DFT results

At the r2SCAN level, the (010) surface of Sc8RhPd2 (C2/m) (ending in Sc8RhPd2 over Sc8RhPd2) shows a tensile surface stress averaged over directions of 0.9 N/m.

According to r2SCAN, the (0001) surface of ErMn2 (P63/mmc) (ending in half a plane of Mn over Er) has a tensile surface stress averaged over directions of 1.3 N/m.

According to r2SCAN+U, the rhombohedral NiLa2Ba2Te2O12(0001) surface (R-3) (Ba-terminated, with 3 O beneath) has a tensile surface stress averaged over directions of 0.1 N/m.

According to r2SCAN+rVV10, the cubic Bi4Pt3La3(1 1 0) surface (I-43d) (terminated by a half-occupied layer of Bi, with LaPt beneath) has a tensile surface stress averaged over directions of 0.5 N/m.

According to r2SCAN, the monoclinic Cu3Bi2O8(1 0 0) surface (P21/c) (O-terminated, with O and Bi beneath) has a tensile surface stress averaged over directions of 0.3 N/m.

At the r2SCAN+rVV10 level, the orthorhombic Yb2PbS4(0 0 1) surface (Pnma) (S-terminated, with S and Pb beneath) shows a tensile surface stress averaged over directions of 0.2 N/m.

At the r2SCAN level, the rhombohedral Zr6ON(10-11) surface (R-3) (terminated by a half-occupied layer of O, with Zr beneath) shows a tensile surface stress averaged over directions of 2.4 N/m.

According to r2SCAN, the cubic In2Ca6O(1 1 1) surface (Fm-3m) (Ca3In-terminated, with O beneath) has a tensile surface stress averaged over directions of 0.2 N/m.

According to r2SCAN+rVV10, the monoclinic Sn3LaS6(1 0 0) surface (P21/m) (Sn-terminated, with S beneath) has a tensile surface stress averaged over directions of 0.7 N/m.

According to r2SCAN, the rhombohedral Rb2PbSe2O8(01-12) surface (R-3m) (O-terminated, with Rb beneath) has a tensile surface stress averaged over directions of 0.7 N/m.

At the r2SCAN+rVV10 level, the (001) surface of As2Se2S (C2/m) (ending in As over Se) shows a tensile surface stress averaged over directions of 0.2 N/m.

According to r2SCAN, the triclinic BaPF7(0 1 0) surface (P-1) (terminated by a half-occupied layer of F, with F beneath) has a tensile surface stress averaged over directions of 0.2 N/m.

According to r2SCAN, the rhombohedral Ge2TeSe(10-11) surface (R-3m) (terminated by a half-occupied layer of Se, with Ge beneath) has a tensile surface stress averaged over directions of 0.1 N/m.

According to r2SCAN, the (100) surface of LaFeGe3 (I4mm) (ending in LaFeGe3 over LaFeGe3) has a tensile surface stress averaged over directions of 1.8 N/m.

According to r2SCAN+rVV10, the orthorhombic TbCsSiS4(0 0 1) surface (P212121) (Cs-terminated, with S beneath) (remark: 4f levels left out) has a tensile surface stress averaged over directions of 0.1 N/m.

At the r2SCAN level, the (100) surface of Sc4RuPt3 (P4/mmm) (ending in half a plane of Sc over RuPt3) shows a tensile surface stress averaged over directions of 1.5 N/m.

According to r2SCAN, the orthorhombic Mo2La2O7(0 0 1) surface (Pnnm) (Mo2La2O7-terminated, with Mo2La2O7 beneath) has a tensile surface stress averaged over directions of 0.7 N/m.

At the r2SCAN level, the hexagonal Pd3B(10-11) surface (P6322) (terminated by a half-occupied layer of Pd, with Pd and Pd beneath) shows a tensile surface stress averaged over directions of 1.4 N/m.

According to r2SCAN, the orthorhombic yttrium orthovanadate(0 1 0) surface (Cmcm) (terminated by a half-occupied layer of Y, with 2 O beneath) has a tensile surface stress averaged over directions of -0.9 N/m.

At the r2SCAN level, the (010) surface of Mo2RuB2 (Pnnm) (ending in B over Ru) shows a tensile surface stress averaged over directions of 3.1 N/m.

At the r2SCAN level, the (110) surface of delta-NiIn (Pm-3m) (ending in NiIn over NiIn) shows a tensile surface stress averaged over directions of 3.5 N/m.